When Sc<sub>5</sub>Tl<sub>3</sub>O<sub>12</sub> (R3, #146) is calculated with r2SCAN, the unit-cell volume (hexagonal axes, 120 atoms) is 1559 Å³.
When In<sub>3</sub>Hg<sub>2</sub>Ag<sub>3</sub>Te<sub>8</sub> (P-4, #81) is calculated with r²SCAN+rVV10, the volume of the conventional unit cell (16 atoms) is 540.2 Å³.
We ran r2SCAN on Re<sub>2</sub>NiSr<sub>4</sub>O<sub>12</sub> (R-3m, #166) and found that its cell volume V (hexagonal axes) is 705.1 Å³, its number of formula units Z is 3 and its volume per atom is 12.37 Å³.
When Sn<sub>2</sub>PbCaO<sub>6</sub> (Fm-3m, #225) is calculated with SevenNet-l3i5 (machine-learned potential), the unit cell volume (Z = 4) is 549.9 Å³ and the volume per atom is 13.75 Å³.
When ordered Mg<sub>0.5</sub>Cd<sub>0.5</sub>Ag (Fm-3m, #225) is calculated with PBE, the conventional cell volume is 302.6 Å³, the number of atoms in the cell is 16 and the volume per atom is 18.91 Å³.
When Zn<sub>5</sub>CuO<sub>6</sub> (P3m1, #156) is calculated with PBEsol (remark: doubtful: the cell isn't fully relaxed), the conventional cell volume (Z = 1) is 140.2 Å³.
When CrTiF5 (C2/c, no. 15) is calculated with r²SCAN+rVV10, the unit cell volume (Z = 4) is 372.4 Å³.
When CaPtGeSi2 (I4mm) is calculated with r2SCAN, the unit cell volume (10 atoms) is 183.5 Å³.
We ran PBEsol on Sn<sub>2</sub>SSe (R-3m, #166) and found that its unit-cell volume (hexagonal axes) is 298.5 Å³ and its number of formula units Z is 3.
We ran r²SCAN+rVV10 on MoSnSSe<sub>3</sub> (Pm, #6) and found that its unit-cell volume (Z = 1) is 140.5 Å³.
When NaRbS (P-6m2, #187) is calculated with PBEsol, the cell volume V (Z = 1) is 87.39 Å³.
We ran PBE+D3(BJ) on HfTe<sub>2</sub> (P-3m1, #164) and found that its volume of the unit cell is 85.66 Å³, its number of atoms in the cell is 3 and its volume per atom is 28.55 Å³.